First-principles data

Hf₂Co₃Al (Cmmm, orthorhombic)
functional: r2SCAN
unit cell volume (Z = 2): 173.6 Å³
volume per atom: 14.47 Å³

CsBa₁₆O₁₆ (Cmmm, orthorhombic)
functional: PBEsol
volume of the unit cell: 1733 Å³
number of formula units Z: 2

Zr₂CoGa₈ (P4/mmm, tetragonal)
functional: r2SCAN
unit cell volume (Z = 1): 179.1 Å³

Mg2Hg2ZnTe5 (Cm)
functional: PBEsol
unit-cell volume: 653.4 Å³
number of formula units Z: 2

PbAg₂SnS₄ (I222, orthorhombic)
functional: HSE06
unit cell volume (Z = 2): 391.8 Å³

Ca₆SeTe₃S₂ (C2, monoclinic)
functional: PET-OMAD-S (machine-learned potential)
cell volume V: 651.1 Å³
number of atoms in the cell: 24

La₅Cr₅O₁₄ (C2/c, monoclinic)
functional: r²SCAN+U
unit cell volume: 1174 Å³
number of formula units Z: 4
volume per atom: 12.23 Å³

W₂HfSnTe₈ (C2/m, monoclinic)
functional: PBE
unit-cell volume (24 atoms): 735.5 Å³
volume per atom: 30.64 Å³

rock-salt PbTe
functional: HSE06
unit cell volume (8 atoms): 276.8 Å³

CsCl-type YIr
functional: revTPSS
cell volume (2 atoms): 39.16 Å³

SnWO4 (Pnna)
functional: LDA
volume of the conventional unit cell: 315.1 Å³
number of atoms in the cell: 24

TaPtSi (Pnma, orthorhombic)
functional: PET-OMat-S (machine-learned potential)
volume of the unit cell: 183.6 Å³
number of atoms in the cell: 12

Pb2ZrSnS6 (Cm)
functional: r2SCAN
cell volume V: 555.6 Å³
number of atoms in the cell: 20
volume per atom: 27.78 Å³

marcasite-type FeSe₂ (Pnnm, orthorhombic)
functional: PBEsol
cell volume V: 95.53 Å³
number of atoms in the cell: 6

PtS₂ (P6₃mc, hexagonal)
functional: rev-vdW-DF2
unit-cell volume (6 atoms): 115.1 Å³
volume per atom: 19.18 Å³

RuPtNi2Ge2 (P4mm)
functional: r2SCAN
unit cell volume: 79.70 Å³
number of atoms in the cell: 6

CsSrMg₂Sn₂ (P4/nmm, tetragonal)
functional: r²SCAN+rVV10
unit cell volume: 400.0 Å³
number of formula units Z: 2

V₂Ni₉Cu (P4/mmm, tetragonal)
functional: r2SCAN
unit cell volume: 129.4 Å³
number of formula units Z: 1

HfTiO₄ (P4̄m2, tetragonal)
functional: PET-OMAD-S (machine-learned potential)
conventional cell volume (6 atoms): 61.69 Å³
volume per atom: 10.28 Å³

MgLu₂Ge₂ (P4/mbm, tetragonal)
functional: PET-OMAD-S (machine-learned potential)
volume of the unit cell: 205.1 Å³
number of formula units Z: 2
volume per atom: 20.51 Å³

TlReO₄ (Cmcm, orthorhombic)
functional: r2SCAN
unit cell volume (Z = 4): 488.4 Å³
volume per atom: 20.35 Å³

RuPd3Si4 (Pm)
functional: PBEsol
cell volume (8 atoms): 112.9 Å³

calcite-type GaBO₃
functional: PET-OMat-S (machine-learned potential)
unit cell volume (hexagonal axes): 267.9 Å³
number of formula units Z: 6

Li₂NbF₆ (P312, trigonal)
functional: PBEsol
cell volume: 101.4 Å³
number of formula units Z: 1

LaNiBi (F4̄3m, cubic)
functional: PET-OMat-S (machine-learned potential)
cell volume V (Z = 4): 305.5 Å³

KAgReBr₅Cl (P1, triclinic)
functional: HSE06
cell volume (9 atoms): 304.5 Å³

LaIrGa₃ (I4mm, tetragonal)
functional: MACE-MPA-0 (machine-learned potential)
unit-cell volume: 204.3 Å³
number of formula units Z: 2

TaTiRu₁₀ (Imm2, orthorhombic)
functional: r2SCAN
unit cell volume: 336.6 Å³
number of formula units Z: 2

ZnSnS2 (R3m)
functional: rev-vdW-DF2
unit cell volume (hexagonal axes): 297.4 Å³
number of atoms in the cell: 12
volume per atom: 24.78 Å³

Cd (I4/mmm)
functional: revPBE
unit cell volume (2 atoms): 47.16 Å³

Zn₄Se₃Te (R3m, rhombohedral)
functional: BEEF-vdW
cell volume (hexagonal axes): 614.1 Å³
number of atoms in the cell: 24

PrCoCuB2 (F222)
functional: r2SCAN
volume of the unit cell: 259.5 Å³
number of atoms in the cell: 20